Simulation summary

Within SevenNet-l3i5 (machine-learned potential), Pb5SnS4Se2 (space group #164) is found to have a volume of 27.7 Å³ per atom.